{"compound": "Ta₃W₂", "space_group": "R3̄m", "method": "r²SCAN+SOC", "unit cell volume (hexagonal axes) [Å³]": 256.1, "number of atoms in the cell": 15}
{"compound": "Y2O2Te", "space_group": "P-3m1", "method": "MACE-MPA-0 (machine-learned potential)", "unit cell volume (5 atoms) [Å³]": 97.26}
{"compound": "SrZn₅", "space_group": "P6/mmm", "method": "HSE", "unit cell volume (Z = 1) [Å³]": 114.6}
{"compound": "Mg5Ag3", "space_group": "Cmmm", "method": "HISS", "unit cell volume [Å³]": 308.8, "number of formula units Z": 2}
{"compound": "Sc2YN3", "space_group": "P-3m1", "method": "GGA-PBEsol", "unit cell volume (6 atoms) [Å³]": 73.04}
{"compound": "LaTa(PO₄)₂(SO₄)", "space_group": "Cc", "method": "r²SCAN", "unit cell volume (Z = 4) [Å³]": 1072}
{"compound": "ZrTaAs", "space_group": "I4/mmm", "method": "r²SCAN", "unit cell volume [Å³]": 220.8, "number of atoms in the cell": 12}
{"compound": "Zr₂Ni₄ZnAl", "space_group": "P3̄m1", "method": "DFT-LDA", "unit cell volume [Å³]": 109.6, "number of formula units Z": 1}
{"compound": "ScIrCoB2", "space_group": "I-4m2", "method": "MACE-MPA-0 (machine-learned potential)", "unit cell volume [Å³]": 111.8, "number of atoms in the cell": 10, "volume per atom [Å³]": 11.18}
{"compound": "Ga2Ge2O7", "space_group": "C2/c", "method": "r²SCAN", "unit cell volume [Å³]": 529.3, "number of formula units Z": 4}
{"compound": "Ca₄BiAsN", "space_group": "Cmcm", "method": "r²SCAN+rVV10", "unit cell volume [Å³]": 696.1, "number of formula units Z": 4}
{"compound": "LiMg2Hg", "space_group": "Fm-3m", "method": "GGA-PBE", "unit cell volume (Z = 4) [Å³]": 312.5, "volume per atom [Å³]": 19.53}
{"compound": "Li₃Pu₂Rh₄", "space_group": "P3̄m1", "method": "r²SCAN", "unit cell volume [Å³]": 144.0, "number of formula units Z": 1}
{"compound": "CsCl-type RbF", "method": "GGA-PBE", "unit cell volume (Z = 1) [Å³]": 41.23}
{"compound": "LiZnP", "space_group": "F4̄3m", "method": "AM05", "unit cell volume (Z = 4) [Å³]": 185.4, "volume per atom [Å³]": 15.45}
{"compound": "B2PN", "space_group": "P-4m2", "method": "r²SCAN", "unit cell volume [Å³]": 34.83, "number of atoms in the cell": 4}
{"compound": "Cd7GaP16", "space_group": "P1", "method": "r²SCANh", "unit cell volume [Å³]": 1104, "number of atoms in the cell": 48}
{"compound": "Cs₂Sr₂PAs", "space_group": "P4mm", "method": "HSE", "unit cell volume (6 atoms) [Å³]": 242.2}
{"compound": "TiNF", "space_group": "Pmmn", "method": "r²SCAN+rVV10", "unit cell volume [Å³]": 68.16, "number of formula units Z": 2}
{"compound": "TaCoGe", "space_group": "F4̄3m", "method": "GGA-PBEsol", "unit cell volume [Å³]": 179.7, "number of formula units Z": 4, "volume per atom [Å³]": 14.97}
{"compound": "Ti₅HfSb₂", "space_group": "P4̄m2", "method": "HSE", "unit cell volume [Å³]": 144.9, "number of formula units Z": 1, "volume per atom [Å³]": 18.12}
{"compound": "Mg3ReH7", "space_group": "P63/mmc", "method": "PET-OMat-S (machine-learned potential)", "unit cell volume [Å³]": 215.6, "number of atoms in the cell": 22}
{"compound": "Se", "space_group": "Pmma", "method": "PET-OMat-S (machine-learned potential)", "remark": "doubtful: it relaxed to a cell whose proportions differ from the given one's by over 8%", "unit cell volume [Å³]": 102.9, "number of atoms in the cell": 4, "volume per atom [Å³]": 25.71}
{"compound": "Cs₃YF₆", "space_group": "P2₁/c", "method": "r²SCAN", "unit cell volume [Å³]": 476.4, "number of formula units Z": 2}